r2SCAN run on TiNbGe2Sb2 [P4mm], Sb-121 Mossbauer data finished: mean isomer shift against InSb = 0.33 mm/s
r2SCAN run on Sb6O13 [Imm2], Sb-121 Mossbauer data finished: mean isomer shift against InSb = 3.14 mm/s
r2SCAN+rVV10 run on ordered RbSbTe1.5S0.5 [P1], Sb-121 Mossbauer data finished: mean isomer shift against InSb = -4.18 mm/s
r2SCAN+rVV10 run on SbF4 [P2_1/c], Sb-121 Mossbauer data finished: mean isomer shift against InSb = 0.53 mm/s
r2SCAN+rVV10 run on AuSb4 [P2_1/c], Sb-121 Mossbauer data finished: mean isomer shift against InSb = -2.45 mm/s
r2SCAN run on Ca2Pd3CuSb4 [P-4m2], 121Sb Mössbauer spectrum finished: mean isomer shift against InSb = 0.31 mm/s
r2SCAN+rVV10 run on Sr5Al2Sb6 [Pnma], 121Sb Mössbauer spectrum finished: mean isomer shift against InSb = 0.79 mm/s